{"compound": "Ag4TiTe4", "space_group": "I-42m", "system": "-3% biaxial strain in the (110) plane", "method": "GAM", "strain-induced change in total energy [meV atom⁻¹]": 9.318, "direction-averaged in-plane stress σ_ip (positive for tension) [GPa]": -1.430}
{"compound": "Mn2FePd6", "space_group": "Fmmm", "system": "+4.5% shear strain between [100] and [010]", "method": "MACE-MPA-0 (machine-learned potential)", "remark": "not the ground state", "strain-induced change in total energy [meV atom⁻¹]": 8.011, "shear stress [GPa]": 3.789}
{"compound": "Cd3HgSTe3", "space_group": "P3m1", "system": "-1.5% uniaxial strain along [11-20]", "method": "PBEsol", "strain-induced change in total energy [meV atom⁻¹]": 0.741, "uniaxial stress σ (positive in tension) [GPa]": -0.543}
{"compound": "AuIrS2", "space_group": "R-3m", "system": "-2% uniaxial strain along [0001]", "method": "r2SCAN", "strain-induced change in total energy [meV atom⁻¹]": 6.429, "uniaxial stress σ (positive in tension) [GPa]": -5.342}
{"compound": "HgZn4Se2Te3", "space_group": "R3m", "system": "+2.4% uniaxial strain along [11-20], other dimensions held", "method": "r2SCAN", "strain-induced change in total energy [meV atom⁻¹]": 3.995, "uniaxial stress σ (positive in tension) [GPa]": 1.896}
{"compound": "2H-MoTe2", "space_group": "P63/mmc", "system": "-3% biaxial strain in the (0001) plane", "method": "r²SCAN+rVV10", "strain-induced change in total energy [meV atom⁻¹]": 24.22, "direction-averaged in-plane stress σ_ip (positive for tension) [GPa]": -5.143}
{"compound": "Nb2AsP", "space_group": "Pc", "system": "+1.8% shear strain between [100] and [010]", "method": "r2SCAN", "strain-induced change in total energy [meV atom⁻¹]": 1.493, "shear stress [GPa]": 1.600}
{"compound": "SrPtO3", "space_group": "Imma", "system": "-1% biaxial strain in the (100) plane", "method": "PBEsol", "strain-induced change in total energy [meV atom⁻¹]": 2.459, "direction-averaged in-plane stress σ_ip (positive for tension) [GPa]": -3.222}
{"compound": "Sn2Ge5Si", "space_group": "P3m1", "system": "+1.5% uniaxial strain along [0001]", "method": "r2SCAN", "strain-induced change in total energy [meV atom⁻¹]": 2.416, "uniaxial stress σ (positive in tension) [GPa]": 2.012}
{"compound": "Mg4SSe3", "space_group": "Pm-3m", "system": "+1.6% uniaxial strain along [110]", "method": "PET-OMAD-S (machine-learned potential)", "strain-induced change in total energy [meV atom⁻¹]": 1.603, "uniaxial stress σ (positive in tension) [GPa]": 1.651}
{"compound": "LiCdInSe3", "space_group": "Cm", "system": "+2.4% biaxial strain in the (001) plane, other dimensions held", "method": "MACE-MPA-0 (machine-learned potential)", "strain-induced change in total energy [meV atom⁻¹]": 7.007, "direction-averaged in-plane stress σ_ip (positive for tension) [GPa]": 1.575}
{"compound": "Rb2PtSe2", "space_group": "Immm", "system": "+1.2% biaxial strain in the (100) plane", "method": "PET-OMat-S (machine-learned potential)", "strain-induced change in total energy [meV atom⁻¹]": 1.339, "direction-averaged in-plane stress σ_ip (positive for tension) [GPa]": 0.564}
{"compound": "Ba2CdB2O6", "space_group": "C2/m", "system": "+3% uniaxial strain along [010]", "method": "LDA", "strain-induced change in total energy [meV atom⁻¹]": 6.194, "uniaxial stress σ (positive in tension) [GPa]": 5.087}
{"compound": "Mo3S3Se2Te", "space_group": "P3m1", "system": "+1.6% uniaxial strain along [1-100]", "method": "LDA", "strain-induced change in total energy [meV atom⁻¹]": 2.634, "uniaxial stress σ (positive in tension) [GPa]": 2.775}
{"compound": "SrCu2O4", "space_group": "I41/a", "system": "+3.6% shear strain between [110] and [001]", "method": "SevenNet-0 (machine-learned potential)", "strain-induced change in total energy [meV atom⁻¹]": 1.902, "shear stress [GPa]": 1.359}
{"compound": "SrCaO2", "space_group": "I41/amd", "system": "-1.5% uniaxial strain along [110]", "method": "rigid-ion Morse (force field)", "strain-induced change in total energy [meV atom⁻¹]": 1.163, "uniaxial stress σ (positive in tension) [GPa]": -1.612}
{"compound": "B2 CoFe", "space_group": "Pm-3m", "system": "-2.4% biaxial strain in the (110) plane", "method": "MACE-MPA-0 (machine-learned potential)", "strain-induced change in total energy [meV atom⁻¹]": 19.20, "direction-averaged in-plane stress σ_ip (positive for tension) [GPa]": -11.49}
{"compound": "Sb4Te3", "space_group": "R-3m", "system": "-2.25% biaxial strain in the (0001) plane", "method": "SevenNet-l3i5+D3(BJ) (machine-learned potential)", "strain-induced change in total energy [meV atom⁻¹]": 4.755, "direction-averaged in-plane stress σ_ip (positive for tension) [GPa]": -1.107}
{"compound": "fcc platinum", "system": "+1.5% biaxial strain in the (111) plane", "method": "PET-OMAD-S (machine-learned potential)", "strain-induced change in total energy [meV atom⁻¹]": 4.879, "direction-averaged in-plane stress σ_ip (positive for tension) [GPa]": 3.493}
{"compound": "zinc-blende magnesium selenide", "space_group": "F-43m", "system": "-2.25% biaxial strain in the (110) plane", "method": "MS1", "strain-induced change in total energy [meV atom⁻¹]": 7.125, "direction-averaged in-plane stress σ_ip (positive for tension) [GPa]": -1.869}
{"compound": "ZrIrCo4", "space_group": "F-43m", "system": "+1.5% uniaxial strain along [001]", "method": "LDA", "strain-induced change in total energy [meV atom⁻¹]": 1.710, "uniaxial stress σ (positive in tension) [GPa]": 3.507}
{"compound": "zircon-type scandium orthovanadate", "space_group": "I41/amd", "system": "+3% biaxial strain in the (110) plane", "method": "r2SCAN", "strain-induced change in total energy [meV atom⁻¹]": 13.71, "direction-averaged in-plane stress σ_ip (positive for tension) [GPa]": 6.204}
{"compound": "SnGeSSe3", "space_group": "P21/m", "system": "+4.5% biaxial strain in the (100) plane", "method": "r²SCAN+D3(BJ)", "strain-induced change in total energy [meV atom⁻¹]": 40.00, "direction-averaged in-plane stress σ_ip (positive for tension) [GPa]": 5.559}
{"compound": "Hf3Ta2WN6", "space_group": "P3m1", "system": "+1.5% uniaxial strain along [11-20]", "method": "PET-MAD-S 1.6 (machine-learned potential)", "strain-induced change in total energy [meV atom⁻¹]": 3.096, "uniaxial stress σ (positive in tension) [GPa]": 6.050}